First-principles data

crystal	space group	system	theory	remark	result
Ta5Mo3	No. 123	-	HSEsol+SOC	-	calculated Eg 0.00 eV
Cs2CrH4F10(10-1) slab	No. 14	terminated by F over F and H	r2SCAN+U	-	filled surface-state level above Ev 0.33 eV; half the trace of the surface stress tensor (tensile positive) 0.1 N/m
beta1-K2UF6	-	-	r2SCAN+U	-	minimum U–F interatomic distance 2.27 Å; minimum K–F interatomic distance 2.60 Å
MgZn4In	F-43m	-	DFT-r2SCAN	-	imaginary part of the interband dielectric function at 0.5 eV 188; imaginary part of the interband dielectric function at 0.75 eV 192; imaginary part of the interband dielectric function at 1 eV 95; imaginary part of the interband dielectric function at 1.25 eV 60; imaginary part of the interband dielectric function at 1.5 eV 32; imaginary part of the interband dielectric function at 2 eV 14
RbCaFe2Br8	No. 2	-	r2SCAN+U+rVV10	-	spacing between the uppermost valence band and the next one of like spin 0.03 eV
SnGeSi2O8	P2/m	-	DFT-PBEsol	-	speed of sound (shear waves, polycrystal) 5.086 km/s; Debye temperature ΘD from the average sound velocity 801.4 K
La3Pt4Al4	No. 71	-	DFT-r2SCAN	-	enthalpy of formation -1.19 eV per atom
Co3TeO8	R-3m	-	r2SCAN+U+rVV10	-	calculated Eg 0.00 eV
LaMo6S8	No. 148	-	DFT-r2SCAN	-	La-projected mean phonon frequency 81 cm^-1; Mo-projected mean phonon frequency 224 cm^-1; S-projected mean phonon frequency 273 cm^-1
AlB2N2P	No. 119	ε_[001] = +1.5%, uniaxial	DFT-PBEsol	-	calculated Eg 0.87 eV
rock salt CrN(100) slab	-	-	DFT-r2SCAN	-	surface energy 1.77 J m-2
ordered Ga0.8Al0.2As0.6Sb0.4	No. 44	+0.75% isotropic strain within the (100) plane	DFT-HSE06	-	atomic volume 25.5 A^3/atom
ScMo3Mn2Ru6Ga4	No. 166	double counting: fixed, bands: pbesol, kelvin: 600	PBEsol+DMFT at 600 K with a fixed double counting	-	smaller of the magnetic-ion shares of the valence and conduction band edge states in DMFT, taken as 0 when no gap exists or a wide band sets it 0.00 %
Sr4Rh9Ga5	R-3m	-	DFT-r2SCAN	-	unscreened Drude ħω_p 3.31 eV; lowest unscreened intraband plasma energy over electric-field directions 2.82 eV; lowest-energy plasmon 11.40 eV; plasmonic figure of merit −ε′/ε″ at 633 nm 0.40; total solar absorptance of an opaque surface 37 %; visible light transmission (VLT) through a 10 nm film 29 %
Cu2Hg0.75Co0.25GeS4	No. 121	random mixed crystal	DFT-r2SCAN	-	avg. NN spacing (Hg–S) 2.56 Å; avg. NN spacing (Co–S) 2.31 Å
WMo2O8	-	neutral vacancy on the O sublattice (2-fold site) in a sheet, 33-atom simulation cell	optPBE-vdW	doubtful	workfunction 6.15 eV
HfTi2S6	R-3	-	PET-OMat-S+D3(BJ) (machine-learned potential)	-	frequency of the lowest Γ-point optical mode (negative values denote imaginary frequencies) 69.72 cm^-1
Y2Ni3B6	Cmmm	-	DFT-r2SCAN	-	stiffness matrix element C11 361 GPa; stiffness matrix element C12 115 GPa; stiffness matrix element C13 110 GPa; stiffness matrix element C22 422 GPa; stiffness matrix element C23 88.4 GPa; stiffness matrix element C33 356 GPa
RhPdAs	No. 189	ε_[0001] = -2%, uniaxial	DFT-r2SCAN	-	density of states within about 0.2 eV of the Fermi energy 0.266 states/eV per atom; ΔE vs. the undeformed cell 2.375 meV/atom; uniaxial stress σ (positive in tension) -2.320 GPa
Ir2InB2	No. 139	-	DFT-r2SCAN	-	resistivity–mean free path product along the worst axis 26.5 ×10⁻¹⁶ Ω m²
C6H5AlO6P2	No. 14	-	r2SCAN+rVV10	-	bulk modulus 26.5 GPa
Y2Hf2Ir3	No. 166	-	DFT-r2SCAN	metallic, and in good metals electrons carry most of the heat	Pugh's ductility index (B/G) 1.92; compressional wave velocity 4.00 km/s; sound velocity vT (shear mode) 2.22 km/s; Debye velocity 2.47 km/s; TD 267 K; lower limit of lattice thermal conductivity 0.62 W m⁻¹ K⁻¹
Y8GeAs3Te4	No. 166	-	r2SCAN+rVV10	-	modulus of elasticity in shear 47.3 GPa; Young's modulus (Y) 117 GPa; transverse contraction ratio 0.23; theoretical density 5.88 g/cc; bulk modulus 73.2 GPa; universal anisotropy factor AU 0.88
C7H7NO6Sr	P-1	C vacancy, site 2i at 0.18 0.68 0.91	r2SCAN+rVV10 with HSE06 band edges	-	charge-state transition level (0/+1) referenced to the VBM 1.55 eV; charge-state transition level (0/+1) under the CBM 3.21 eV